| Crystal | Space group | Method | Remark | Result |
|---|---|---|---|---|
| Nb2Se5 | C2/c | DFT (r2SCAN) | - | volume of the unit cell (Z = 4) 704.4 Å³; volume per atom 25.16 Å³ |
| Tl2KRbBr2Cl2 | P2/m | DFT (r2SCAN) | - | volume of the unit cell 288.4 Å³; number of formula units Z 1; volume per atom 36.05 Å³ |
| PdMgSc | Cmcm | DFT (r2SCAN) | - | volume of the unit cell 227.5 Å³; number of atoms in the cell 12 |
| AgLa2SBr5 | Cm | DFT (r2SCAN) | - | volume of the unit cell (18 atoms) 528.7 Å³; volume per atom 29.37 Å³ |
| MgK2GeSe3S | Cm | vdW-DF2 | - | volume of the unit cell 458.4 Å³; number of atoms in the cell 16 |
| TiMo3Co8 | P-4m2 | DFT (PBEsol) | - | volume of the unit cell (Z = 1) 139.6 Å³ |
| Fr4Au4Se3S | Imm2 | PET-MAD-S 1.6 (machine-learned potential) | doubtful: it relaxed to a cell whose proportions differ from the given one's by over 8% | volume of the unit cell 915.8 Å³; number of formula units Z 2 |
| Al2Ag2S2TeSe | P1 | DFT (PBEsol) | - | volume of the unit cell (8 atoms) 188.4 Å³ |
| LaLuMn4Ge4 | P4/mmm | DFT (r2SCAN) | - | volume of the unit cell 186.0 Å³; number of atoms in the cell 10 |
| PbIn2CaIBr5 | P1 | DFT (r2SCAN) | - | volume of the unit cell (Z = 1) 381.3 Å³; volume per atom 38.13 Å³ |
| LaPd2As2 | I4/mmm | DFT (PBE) | - | volume of the unit cell 199.1 Å³; number of atoms in the cell 10 |
| Ga2In2TeS3Se2 | P1 | hybrid DFT (HSE06) | - | volume of the unit cell 276.5 Å³; number of atoms in the cell 10 |
| AgBaSeF | P4/nmm | DFT (PBEsol) | - | volume of the unit cell (Z = 2) 173.0 Å³ |
| Cu2Mg3O5 | Immm | DFT (r2SCAN) | - | volume of the unit cell 199.1 Å³; number of formula units Z 2 |
| RuMn2C6N6 | P-31m | DFT (r2SCAN) | - | volume of the unit cell 211.7 Å³; number of formula units Z 1; volume per atom 14.11 Å³ |
| Rb2TeBr4I2 | C2/m | PET-OMAD-S+D3(BJ) (machine-learned potential) | - | volume of the unit cell 616.2 Å³; number of formula units Z 2; volume per atom 34.24 Å³ |
| ZrHfS2Te2 | Cm | HSE06+D3(BJ) | - | volume of the unit cell 301.9 Å³; number of atoms in the cell 12 |
| calcium dicarbide (CaC2) | P4_2/mnm | DFT (LDA) | - | volume of the unit cell 97.27 Å³; number of formula units Z 2 |
| ZrHfCN | R3m | rev-vdW-DF2 | - | volume of the unit cell (hexagonal axes) 146.0 Å³; number of formula units Z 3; volume per atom 12.17 Å³ |
| Ru3WTa4 | P4/mmm | DFT (r2SCAN) | - | volume of the unit cell (Z = 1) 127.8 Å³ |
| L12 Al3Mg | - | DFT (r2SCAN) | - | volume of the unit cell 69.12 Å³; number of formula units Z 1; volume per atom 17.28 Å³ |
| SnAgNi | I4/mmm | DFT (LDA) | - | volume of the unit cell 198.1 Å³; number of atoms in the cell 12; volume per atom 16.51 Å³ |
| Y6B7F6 | C2/m | r2SCAN+rVV10 | - | volume of the unit cell (38 atoms) 504.3 Å³; volume per atom 13.27 Å³ |
| rock-salt rubidium chloride | - | DFT (r2SCAN) | - | volume of the unit cell (8 atoms) 288.3 Å³ |
| ZnSrS2 | Pnma | DFT (r2SCAN) | - | volume of the unit cell 363.8 Å³; number of atoms in the cell 16 |
| ZrHfN2 | P4/mmm | DFT (PBE) | - | volume of the unit cell (4 atoms) 47.57 Å³ |
| GaMg4Ba | Pmma | DFT (r2SCAN) | - | volume of the unit cell (12 atoms) 327.7 Å³; volume per atom 27.31 Å³ |
| Mo4CuPt2Ni | Amm2 | MACE-MPA-0 (machine-learned potential) | - | volume of the unit cell (16 atoms) 230.8 Å³; volume per atom 14.42 Å³ |
| CdMg2Se3 | Cc | MACE-MPA-0+D3(BJ) (machine-learned potential) | - | volume of the unit cell (24 atoms) 646.6 Å³ |
| calcium chromite (CaCr2O4) | Fd-3m | r2SCAN+U | - | volume of the unit cell (56 atoms) 656.9 Å³ |
| MnCo4Fe | P6/mmm | MEAM (force field) | - | volume of the unit cell (Z = 1) 67.97 Å³ |
| Zn6Sb3BrCl2 | P31m | PBE+D3(BJ) | - | volume of the unit cell (Z = 1) 331.2 Å³ |